DFT results

| compound | symmetry | theory | remark | result |
|---|---|---|---|---|
| monoclinic Mg$_2$HgTe$_3$ | Cc, no. 9 | r²SCAN and r²SCAN+rVV10 | signs depend on the cell's orientation | electronic part of the linear electro-optic coefficient r$_{33}$ 5.78 pm/V; electronic part of the linear electro-optic coefficient r$_{21}$ 3.73 pm/V; electronic part of the linear electro-optic coefficient r$_{62}$ 3.70 pm/V; electronic part of the linear electro-optic coefficient r$_{11}$ -3.57 pm/V; electronic part of the linear electro-optic coefficient r$_{23}$ -2.68 pm/V; electronic part of the linear electro-optic coefficient r$_{51}$ -2.45 pm/V |
| tetragonal magnesium tin nitride (MgSnN$_2$) | I$\bar{4}$2d, no. 122 | r2SCAN | signs depend on the cell's orientation | electronic part of the linear electro-optic coefficient r$_{63}$ -0.79 pm/V; electronic part of the linear electro-optic coefficient r$_{41}$ -0.74 pm/V |
| trigonal W$_2$MoSe$_2$S$_4$ | P3m1, no. 156 | r²SCAN and r²SCAN+rVV10 | signs depend on the cell's orientation | electronic part of the linear electro-optic coefficient r$_{33}$ 0.69 pm/V; electronic part of the linear electro-optic coefficient r$_{51}$ -0.12 pm/V; electronic part of the linear electro-optic coefficient r$_{13}$ -0.05 pm/V; electronic part of the linear electro-optic coefficient r$_{22}$ -0.06 pm/V |
| hexagonal NaSrAs | P$\bar{6}$2m, no. 189 | r²SCAN and r²SCAN+rVV10 | signs depend on the cell's orientation | electronic part of the linear electro-optic coefficient r$_{11}$ -1.39 pm/V |
| clinohedrite (CaZnSiO$_4$·H$_2$O) | - | r2SCAN | signs depend on the cell's orientation | electronic part of the linear electro-optic coefficient r$_{23}$ 0.38 pm/V; electronic part of the linear electro-optic coefficient r$_{51}$ -0.25 pm/V; electronic part of the linear electro-optic coefficient r$_{11}$ -0.03 pm/V; electronic part of the linear electro-optic coefficient r$_{13}$ -0.25 pm/V; electronic part of the linear electro-optic coefficient r$_{42}$ 0.38 pm/V; electronic part of the linear electro-optic coefficient r$_{62}$ -0.08 pm/V |
| orthorhombic CdZnTeSe | I2$_1$2$_1$2$_1$, no. 24 | r²SCAN and r²SCAN+rVV10 | signs depend on the cell's orientation | electronic part of the linear electro-optic coefficient r$_{63}$ 3.20 pm/V; electronic part of the linear electro-optic coefficient r$_{41}$ 3.25 pm/V; electronic part of the linear electro-optic coefficient r$_{52}$ 3.27 pm/V |
| monoclinic Ge$_2$TeS$_2$ | Cc, no. 9 | r²SCAN and r²SCAN+rVV10 | signs depend on the cell's orientation | electronic part of the linear electro-optic coefficient r$_{62}$ 9.44 pm/V; electronic part of the linear electro-optic coefficient r$_{21}$ 7.52 pm/V; electronic part of the linear electro-optic coefficient r$_{11}$ 2.19 pm/V; electronic part of the linear electro-optic coefficient r$_{53}$ -2.54 pm/V; electronic part of the linear electro-optic coefficient r$_{31}$ -3.22 pm/V; electronic part of the linear electro-optic coefficient r$_{13}$ -1.85 pm/V |
| zinc-blende beryllium polonide | F$\bar{4}$3m, no. 216 | r2SCAN | signs depend on the cell's orientation | electronic part of the linear electro-optic coefficient r$_{41}$ -0.24 pm/V |
| trigonal BaTiTeO$_6$ | P312, no. 149 | r2SCAN | signs depend on the cell's orientation | electronic part of the linear electro-optic coefficient r$_{22}$ -0.92 pm/V; electronic part of the linear electro-optic coefficient r$_{41}$ 0.00 pm/V |
| Bi4V2O11 | Cm | r2SCAN | signs depend on the cell's orientation | electronic part of the linear electro-optic coefficient r$_{11}$ -0.95 pm/V; electronic part of the linear electro-optic coefficient r$_{62}$ -0.72 pm/V; electronic part of the linear electro-optic coefficient r$_{33}$ 1.19 pm/V; electronic part of the linear electro-optic coefficient r$_{21}$ -0.70 pm/V; electronic part of the linear electro-optic coefficient r$_{42}$ 0.81 pm/V; electronic part of the linear electro-optic coefficient r$_{31}$ 0.30 pm/V |
| monoclinic Si$_2$Te$_3$S | Cm, no. 8 | r²SCAN and r²SCAN+rVV10 | signs depend on the cell's orientation | electronic part of the linear electro-optic coefficient r$_{11}$ 1.65 pm/V; electronic part of the linear electro-optic coefficient r$_{33}$ -1.26 pm/V; electronic part of the linear electro-optic coefficient r$_{31}$ 0.95 pm/V; electronic part of the linear electro-optic coefficient r$_{42}$ -0.72 pm/V; electronic part of the linear electro-optic coefficient r$_{23}$ -0.43 pm/V; electronic part of the linear electro-optic coefficient r$_{13}$ -0.02 pm/V |
| orthorhombic LaMg$_2$VN$_4$ | Pmn2$_1$, no. 31 | r2SCAN | signs depend on the cell's orientation | electronic part of the linear electro-optic coefficient r$_{33}$ 1.64 pm/V; electronic part of the linear electro-optic coefficient r$_{51}$ -1.40 pm/V; electronic part of the linear electro-optic coefficient r$_{13}$ -1.30 pm/V; electronic part of the linear electro-optic coefficient r$_{42}$ -0.64 pm/V; electronic part of the linear electro-optic coefficient r$_{23}$ -0.69 pm/V |
| half-Heusler TiIrSb | F-43m | r2SCAN | signs depend on the cell's orientation | electronic part of the linear electro-optic coefficient r$_{41}$ 0.26 pm/V |
| chalcopyrite magnesium germanium diarsenide | - | r2SCAN | signs depend on the cell's orientation | electronic part of the linear electro-optic coefficient r$_{63}$ -5.38 pm/V; electronic part of the linear electro-optic coefficient r$_{41}$ -4.91 pm/V |
| SrAu2GeS4 | I222 | r²SCAN and r²SCAN+rVV10 | signs depend on the cell's orientation | electronic part of the linear electro-optic coefficient r$_{41}$ 1.31 pm/V; electronic part of the linear electro-optic coefficient r$_{52}$ 1.03 pm/V; electronic part of the linear electro-optic coefficient r$_{63}$ 1.14 pm/V |
| triclinic BiTiNbO$_6$ | P1, no. 1 | r2SCAN | signs depend on the cell's orientation | electronic part of the linear electro-optic coefficient r$_{13}$ -0.37 pm/V; electronic part of the linear electro-optic coefficient r$_{42}$ -0.24 pm/V; electronic part of the linear electro-optic coefficient r$_{22}$ 0.20 pm/V; electronic part of the linear electro-optic coefficient r$_{23}$ -0.25 pm/V; electronic part of the linear electro-optic coefficient r$_{32}$ 0.08 pm/V; electronic part of the linear electro-optic coefficient r$_{63}$ 0.20 pm/V |
| Zn2SiO5 | Imm2 | r2SCAN | signs depend on the cell's orientation | electronic part of the linear electro-optic coefficient r$_{13}$ 0.24 pm/V; electronic part of the linear electro-optic coefficient r$_{42}$ -0.20 pm/V; electronic part of the linear electro-optic coefficient r$_{33}$ 0.11 pm/V; electronic part of the linear electro-optic coefficient r$_{51}$ 0.27 pm/V; electronic part of the linear electro-optic coefficient r$_{23}$ -0.20 pm/V |
| rhombohedral Mg$_3$In$_2$S$_6$ | R3, no. 146 | r²SCAN and r²SCAN+rVV10 | signs depend on the cell's orientation | electronic part of the linear electro-optic coefficient r$_{13}$ 0.54 pm/V; electronic part of the linear electro-optic coefficient r$_{11}$ -1.30 pm/V; electronic part of the linear electro-optic coefficient r$_{33}$ -1.10 pm/V; electronic part of the linear electro-optic coefficient r$_{51}$ 0.54 pm/V; electronic part of the linear electro-optic coefficient r$_{22}$ -0.03 pm/V; electronic part of the linear electro-optic coefficient r$_{41}$ 0.00 pm/V |
| triclinic AgZn$_3$GaS$_5$ | P1, no. 1 | r2SCAN | signs depend on the cell's orientation | electronic part of the linear electro-optic coefficient r$_{11}$ 1.73 pm/V; electronic part of the linear electro-optic coefficient r$_{21}$ -0.63 pm/V; electronic part of the linear electro-optic coefficient r$_{31}$ -0.66 pm/V; electronic part of the linear electro-optic coefficient r$_{53}$ -0.65 pm/V; electronic part of the linear electro-optic coefficient r$_{62}$ -0.62 pm/V; electronic part of the linear electro-optic coefficient r$_{22}$ 0.21 pm/V |
| monoclinic BiGeF$_7$ | P2$_1$, no. 4 | r2SCAN | signs depend on the cell's orientation | electronic part of the linear electro-optic coefficient r$_{12}$ -0.22 pm/V; electronic part of the linear electro-optic coefficient r$_{22}$ 0.20 pm/V; electronic part of the linear electro-optic coefficient r$_{61}$ -0.22 pm/V; electronic part of the linear electro-optic coefficient r$_{43}$ -0.05 pm/V; electronic part of the linear electro-optic coefficient r$_{32}$ -0.05 pm/V; electronic part of the linear electro-optic coefficient r$_{63}$ -0.06 pm/V |
| orthorhombic K$_2$SnO$_2$ | P2$_1$2$_1$2$_1$, no. 19 | r2SCAN | signs depend on the cell's orientation | electronic part of the linear electro-optic coefficient r$_{63}$ 0.66 pm/V; electronic part of the linear electro-optic coefficient r$_{52}$ 0.70 pm/V; electronic part of the linear electro-optic coefficient r$_{41}$ 0.68 pm/V |
| tetragonal aluminium antimonate (AlSbO$_4$) | I4$_1$md, no. 109 | r2SCAN | signs depend on the cell's orientation | electronic part of the linear electro-optic coefficient r$_{13}$ 0.00 pm/V; electronic part of the linear electro-optic coefficient r$_{51}$ 0.00 pm/V; electronic part of the linear electro-optic coefficient r$_{33}$ -0.21 pm/V |
| Ho3TaO7 | C2221 | r2SCAN | signs depend on the cell's orientation | electronic part of the linear electro-optic coefficient r$_{41}$ 0.04 pm/V; electronic part of the linear electro-optic coefficient r$_{63}$ 0.04 pm/V; electronic part of the linear electro-optic coefficient r$_{52}$ 0.04 pm/V |
| trigonal zinc tantalate (ZnTa$_2$O$_6$) | P321, no. 150 | r2SCAN | signs depend on the cell's orientation | electronic part of the linear electro-optic coefficient r$_{41}$ 0.00 pm/V; electronic part of the linear electro-optic coefficient r$_{11}$ 0.04 pm/V |
| B4 magnesium monosulfide | - | r2SCAN | signs depend on the cell's orientation | electronic part of the linear electro-optic coefficient r$_{33}$ 0.15 pm/V; electronic part of the linear electro-optic coefficient r$_{13}$ 0.16 pm/V; electronic part of the linear electro-optic coefficient r$_{51}$ 0.16 pm/V |
| SeO2 | Cc | r²SCAN and r²SCAN+rVV10 | signs depend on the cell's orientation | electronic part of the linear electro-optic coefficient r$_{11}$ -2.95 pm/V; electronic part of the linear electro-optic coefficient r$_{51}$ -0.72 pm/V; electronic part of the linear electro-optic coefficient r$_{23}$ 0.21 pm/V; electronic part of the linear electro-optic coefficient r$_{33}$ 0.42 pm/V; electronic part of the linear electro-optic coefficient r$_{53}$ -0.21 pm/V; electronic part of the linear electro-optic coefficient r$_{62}$ 0.24 pm/V |